DFT results

SrZnInAl₂ (Imm2, no. 44) / rSCAN / conventional cell volume (Z = 2): 224.9 Å³ / volume per atom: 22.49 Å³